According to DFT (PBEsol), MgCd2S2Se (space group I-4m2) has a unit cell volume of 300.8 Å³ and a number of atoms in the cell of 12.
At the LAK level, SrTaSbO6 (space group F-43m) shows a unit-cell volume of 493.1 Å³, a number of formula units Z of 4 and a volume per atom of 13.70 Å³.
According to r2SCAN meta-GGA, Sr3RhAu (space group P21/c) has a cell volume of 632.4 Å³, a number of atoms in the cell of 20 and a volume per atom of 31.62 Å³.
At the r2SCAN meta-GGA level, Ti$_{3}$MgN$_{4}$ (space group Pm-3m, no. 221) shows a cell volume V (Z = 1) of 76.32 Å³.
According to DFT (PBEsol), Ru$_{4}$Ni$_{3}$ (space group I4/mmm, no. 139) has a volume of the unit cell (Z = 2) of 170.6 Å³.
According to r2SCAN meta-GGA, Ir$_{2}$Ti$_{3}$Si$_{3}$ (space group Cmcm, no. 63) has a volume of the unit cell (32 atoms) of 474.2 Å³.
According to r2SCAN meta-GGA, ScPdZnF$_{7}$ (space group C222$_{1}$, no. 20) has a volume of the unit cell of 522.0 Å³ and a number of formula units Z of 4.
At the r2SCAN meta-GGA level, In$_{3}$MgCa$_{4}$ (space group R-3m, no. 166) shows a cell volume V (hexagonal axes, Z = 3) of 689.3 Å³ and a volume per atom of 28.72 Å³.
According to DFT-LDA, AgBS$_{2}$ (space group I-42d, no. 122) has a cell volume of 244.3 Å³ and a number of formula units Z of 4.
According to MS0, Ag$_{2}$SrGeS$_{3}$Se (space group P1, no. 1) has a cell volume V (Z = 1) of 190.2 Å³ and a volume per atom of 23.78 Å³.
According to r2SCAN meta-GGA, Ca2AlVO6 (space group P21/c) has a volume of the unit cell of 204.8 Å³, a number of atoms in the cell of 20 and a volume per atom of 10.24 Å³.
At the r2SCAN meta-GGA level, X2-Er$_{2}$SiO$_{5}$ shows a unit cell volume of 830.1 Å³ and a number of atoms in the cell of 64.